Crystal  Symmetry  Functional  Result
cesium phosphide (CsP)  P2₁2₁2₁, #19  r2SCAN+rVV10  5p-projected electron count per Cs site in the occupied bands 5.9; barycentre of the filled part of the Cs 5p band referenced to the valence band edge Ev -9.96 eV; 3p-projected electron count per P site in the occupied bands 4.0; barycentre of the filled part of the P 3p band referenced to the valence band edge Ev -2.70 eV
sodium cerium tin chloride (Na₂CeSnCl₈)  P2/m, #10  r2SCAN+rVV10  3p-projected electron count per Cl site in the occupied bands 5.5; normalized first moment of the occupied Cl 3p projected density of states about EF -3.12 eV
C₈H₁₆Cl₃N₄S₂Sb  P1̄, #2  r2SCAN+rVV10  2p-projected electron count per N site in the occupied bands 3.6; barycentre of the filled part of the N 2p band referenced to the valence band edge Ev -5.74 eV; 1s-projected electron count per H site in the occupied bands 0.6; barycentre of the filled part of the H 1s band referenced to the valence band edge Ev -5.87 eV; 5s-projected electron count per Sb site in the occupied bands 1.9; barycentre of the filled part of the Sb 5s band referenced to the valence band edge Ev -7.36 eV
sodium scandium neptunium selenide (Na₃ScNp₂Se₆)  C2/m, #12  r2SCAN+rVV10  3d-projected electron count per Sc site in the occupied bands 1.6; 6d-projected electron count per Np site in the occupied bands 2.0; 5f-projected electron count per Np site in the occupied bands 4.2; barycentre of the filled part of the Np 5f band referenced to the valence band edge Ev -0.87 eV; 4p-projected electron count per Se site in the occupied bands 4.8; barycentre of the filled part of the Se 4p band referenced to the valence band edge Ev -3.15 eV
ScPdSn₂ intermetallic  P4/mmm, #123  DFT (r2SCAN)  3d-projected electron count per Sc site in the occupied bands 2.0; normalized first moment of the occupied Sc 3d projected density of states about EF -2.09 eV; 4d-projected electron count per Pd site in the occupied bands 9.4; normalized first moment of the occupied Pd 4d projected density of states about EF -3.04 eV; 5s-projected electron count per Sn site in the occupied bands 1.4; normalized first moment of the occupied Sn 5s projected density of states about EF -7.64 eV
Sc₂GeO₅  C2/c, #15  DFT (r2SCAN)  3d-projected electron count per Sc site in the occupied bands 1.1; barycentre of the filled part of the Sc 3d band referenced to the valence band edge Ev -2.33 eV; 4s-projected electron count per Ge site in the occupied bands 0.5; barycentre of the filled part of the Ge 4s band referenced to the valence band edge Ev -6.60 eV; 4p-projected electron count per Ge site in the occupied bands 0.9; barycentre of the filled part of the Ge 4p band referenced to the valence band edge Ev -3.78 eV
barium magnesium ruthenium oxide (BaMgRu₂O₈)  P3̄, #147  DFT (r2SCAN)  5p-projected electron count per Ba site in the occupied bands 5.9; barycentre of the filled part of the Ba 5p band referenced to the valence band edge Ev -11.96 eV; 4d-projected electron count per Ru site in the occupied bands 5.4; barycentre of the filled part of the Ru 4d band referenced to the valence band edge Ev -5.64 eV; 2p-projected electron count per O site in the occupied bands 4.9; barycentre of the filled part of the O 2p band referenced to the valence band edge Ev -3.82 eV
Tl₄SClF  P2₁/m, #11  r2SCAN+rVV10  6s-projected electron count per Tl site in the occupied bands 1.8; barycentre of the filled part of the Tl 6s band referenced to the valence band edge Ev -4.43 eV; 6p-projected electron count per Tl site in the occupied bands 0.8; barycentre of the filled part of the Tl 6p band referenced to the valence band edge Ev -3.38 eV; 3p-projected electron count per S site in the occupied bands 4.6; barycentre of the filled part of the S 3p band referenced to the valence band edge Ev -1.62 eV
HoCu₄In intermetallic  F4̄3m, #216  DFT (r2SCAN)  5d-projected electron count per Ho site in the occupied bands 2.4; normalized first moment of the occupied Ho 5d projected density of states about EF -3.13 eV; 3d-projected electron count per Cu site in the occupied bands 9.7; normalized first moment of the occupied Cu 3d projected density of states about EF -3.22 eV; 5s-projected electron count per In site in the occupied bands 1.2; normalized first moment of the occupied In 5s projected density of states about EF -6.33 eV
La₄IrAl intermetallic  F4̄3m, #216  DFT (r2SCAN)  5d-projected electron count per La site in the occupied bands 2.2; normalized first moment of the occupied La 5d projected density of states about EF -1.64 eV; 4f-projected electron count per La site in the occupied bands 0.2; normalized first moment of the occupied La 4f projected density of states about EF -1.58 eV; 5d-projected electron count per Ir site in the occupied bands 7.9; normalized first moment of the occupied Ir 5d projected density of states about EF -2.83 eV
strontium zinc arsenide (SrZnAs₂)  I4/mmm, #139  DFT (r2SCAN)  3d-projected electron count per Zn site in the occupied bands 10; normalized first moment of the occupied Zn 3d projected density of states about EF -7.84 eV; 4s-projected electron count per As site in the occupied bands 1.8; normalized first moment of the occupied As 4s projected density of states about EF -10.70 eV; 4p-projected electron count per As site in the occupied bands 4.3; normalized first moment of the occupied As 4p projected density of states about EF -2.68 eV
molybdenum nickel boride (MoNiB)  Pnma, #62  DFT (r2SCAN)  4d-projected electron count per Mo site in the occupied bands 5.2; normalized first moment of the occupied Mo 4d projected density of states about EF -3.52 eV; 3d-projected electron count per Ni site in the occupied bands 8.7; normalized first moment of the occupied Ni 3d projected density of states about EF -2.94 eV; 2p-projected electron count per B site in the occupied bands 2.7; normalized first moment of the occupied B 2p projected density of states about EF -4.47 eV
BaCm₂O₄  Pnma, #62  DFT (r2SCAN)  5p-projected electron count per Ba site in the occupied bands 5.9; barycentre of the filled part of the Ba 5p band referenced to the valence band edge Ev -11.96 eV; per-atom curium 6d orbital population (occupied states) 1.2; occupied Cm 6d band center relative to the VBM -3.07 eV; per-atom curium 5f orbital population (occupied states) 7.1; occupied Cm 5f band center relative to the VBM -1.15 eV
C₅H₇NO  P2₁/c, #14  r2SCAN+rVV10  2p-projected electron count per C site in the occupied bands 2.6; barycentre of the filled part of the C 2p band referenced to the valence band edge Ev -5.01 eV; 1s-projected electron count per H site in the occupied bands 0.6; barycentre of the filled part of the H 1s band referenced to the valence band edge Ev -5.90 eV; 2p-projected electron count per O site in the occupied bands 4.7; barycentre of the filled part of the O 2p band referenced to the valence band edge Ev -3.33 eV
YbPdTl  P-62m  DFT (r2SCAN)  5d-projected electron count per Yb site in the occupied bands 1.7; normalized first moment of the occupied Yb 5d projected density of states about EF -3.31 eV; 4f-projected electron count per Yb site in the occupied bands 13.7; normalized first moment of the occupied Yb 4f projected density of states about EF -0.34 eV; 4d-projected electron count per Pd site in the occupied bands 9.3; normalized first moment of the occupied Pd 4d projected density of states about EF -3.10 eV
C₁₇H₁₇ClN₂O  P1̄, #2  r2SCAN+rVV10  2p-projected electron count per N site in the occupied bands 3.6; barycentre of the filled part of the N 2p band referenced to the valence band edge Ev -5.48 eV; 3p-projected electron count per Cl site in the occupied bands 5.1; barycentre of the filled part of the Cl 3p band referenced to the valence band edge Ev -3.77 eV
scandium ruthenium telluride (Sc₆RuTe₂)  P6̄2m, #189  DFT (r2SCAN)  5p-projected electron count per Te site in the occupied bands 4.6; normalized first moment of the occupied Te 5p projected density of states about EF -4.65 eV
CaAgIn₄ intermetallic  Cmcm, #63  DFT (r2SCAN)  4d-projected electron count per Ag site in the occupied bands 9.7; normalized first moment of the occupied Ag 4d projected density of states about EF -5.69 eV; 5s-projected electron count per In site in the occupied bands 1.3; normalized first moment of the occupied In 5s projected density of states about EF -5.46 eV; 5p-projected electron count per In site in the occupied bands 2.2; normalized first moment of the occupied In 5p projected density of states about EF -3.10 eV
lanthanum scandium iridium silicide (La₂ScIr₄Si₃)  P4̄m2, #115  DFT (r2SCAN)  5d-projected electron count per La site in the occupied bands 2.2; normalized first moment of the occupied La 5d projected density of states about EF -2.94 eV; 4f-projected electron count per La site in the occupied bands 0.2; normalized first moment of the occupied La 4f projected density of states about EF -2.25 eV; 3d-projected electron count per Sc site in the occupied bands 1.9; normalized first moment of the occupied Sc 3d projected density of states about EF -2.63 eV
MgRhPt₃ intermetallic  Cmcm, #63  DFT (r2SCAN)  4d-projected electron count per Rh site in the occupied bands 8.4; normalized first moment of the occupied Rh 4d projected density of states about EF -2.47 eV; 5d-projected electron count per Pt site in the occupied bands 9.0; normalized first moment of the occupied Pt 5d projected density of states about EF -3.43 eV
Mg2NiZn2  C2/c  DFT (r2SCAN)  3d-projected electron count per Ni site in the occupied bands 9.1; normalized first moment of the occupied Ni 3d projected density of states about EF -1.60 eV; 3d-projected electron count per Zn site in the occupied bands 10; normalized first moment of the occupied Zn 3d projected density of states about EF -7.63 eV
thallium bismuth uranium sulfide (Tl₂Bi₂US₆)  C2/m, #12  r2SCAN+rVV10  6d-projected electron count per U site in the occupied bands 2.4; 5f-projected electron count per U site in the occupied bands 2.9; barycentre of the filled part of the U 5f band referenced to the valence band edge Ev -0.71 eV; 3p-projected electron count per S site in the occupied bands 4.6; barycentre of the filled part of the S 3p band referenced to the valence band edge Ev -2.86 eV
Mn₄P₆N₁₂S  I4̄3m, #217  DFT (r2SCAN)  3d-projected electron count per Mn site in the occupied bands 5.3; barycentre of the filled part of the Mn 3d band referenced to the valence band edge Ev -1.94 eV; 3p-projected electron count per P site in the occupied bands 1.4; barycentre of the filled part of the P 3p band referenced to the valence band edge Ev -7.64 eV; 2p-projected electron count per N site in the occupied bands 4.4; barycentre of the filled part of the N 2p band referenced to the valence band edge Ev -4.44 eV
barium yttrium copper telluride (BaYCuTe₃)  P2₁/m, #11  r2SCAN+rVV10  5p-projected electron count per Ba site in the occupied bands 6.0; barycentre of the filled part of the Ba 5p band referenced to the valence band edge Ev -13.76 eV; 4d-projected electron count per Y site in the occupied bands 1.9; 3d-projected electron count per Cu site in the occupied bands 9.9; barycentre of the filled part of the Cu 3d band referenced to the valence band edge Ev -2.17 eV; 5s-projected electron count per Te site in the occupied bands 1.8
plutonium manganese silicide (Pu₂MnSi₂)  C2/m, #12  DFT (r2SCAN)  6d-projected electron count per Pu site in the occupied bands 2.5; normalized first moment of the occupied Pu 6d projected density of states about EF -2.63 eV; 5f-projected electron count per Pu site in the occupied bands 5.3; normalized first moment of the occupied Pu 5f projected density of states about EF -1.02 eV; 3d-projected electron count per Mn site in the occupied bands 5.5; normalized first moment of the occupied Mn 3d projected density of states about EF -2.97 eV
strontium copper silicide (SrCu₆Si₄)  P6̄m2, #187  DFT (r2SCAN)  3d-projected electron count per Cu site in the occupied bands 9.7; normalized first moment of the occupied Cu 3d projected density of states about EF -3.81 eV; 3p-projected electron count per Si site in the occupied bands 3.4; normalized first moment of the occupied Si 3p projected density of states about EF -3.89 eV
barium hexaselenodiphosphate(IV)  R3̄, #148  r2SCAN+rVV10  5p-projected electron count per Ba site in the occupied bands 6.0; barycentre of the filled part of the Ba 5p band referenced to the valence band edge Ev -12.96 eV; 3p-projected electron count per P site in the occupied bands 3.1; 4p-projected electron count per Se site in the occupied bands 4.7; barycentre of the filled part of the Se 4p band referenced to the valence band edge Ev -2.15 eV
Y₁₂Ni₆In intermetallic  Im3̄, #204  DFT (r2SCAN)  5p-projected electron count per In site in the occupied bands 2.7; normalized first moment of the occupied In 5p projected density of states about EF -1.46 eV
double perovskite ReCoBa₂O₆  -  r2SCAN+U  2p-projected electron count per O site in the occupied bands 5.0; barycentre of the filled part of the O 2p band referenced to the valence band edge Ev -4.50 eV
cesium rubidium technetium bromide (CsRb₂TcBr₈)  P2/m, #10  r2SCAN+rVV10  5p-projected electron count per Cs site in the occupied bands 6.0; normalized first moment of the occupied Cs 5p projected density of states about EF -7.76 eV; 4p-projected electron count per Rb site in the occupied bands 6.0; normalized first moment of the occupied Rb 4p projected density of states about EF -10.12 eV; 4d-projected electron count per Tc site in the occupied bands 5.3; normalized first moment of the occupied Tc 4d projected density of states about EF -3.61 eV
SrGa2I6  R3  r2SCAN+rVV10  4s-projected electron count per Ga site in the occupied bands 1.1; barycentre of the filled part of the Ga 4s band referenced to the valence band edge Ev -6.25 eV; 4p-projected electron count per Ga site in the occupied bands 1.8; 5p-projected electron count per I site in the occupied bands 5.3; barycentre of the filled part of the I 5p band referenced to the valence band edge Ev -1.67 eV
hafnium iron germanide (HfFeGe)  Pnma, #62  DFT (r2SCAN)  5d-projected electron count per Hf site in the occupied bands 3.2; normalized first moment of the occupied Hf 5d projected density of states about EF -2.74 eV; 3d-projected electron count per Fe site in the occupied bands 6.8; normalized first moment of the occupied Fe 3d projected density of states about EF -2.68 eV; 4s-projected electron count per Ge site in the occupied bands 1.3; normalized first moment of the occupied Ge 4s projected density of states about EF -9.82 eV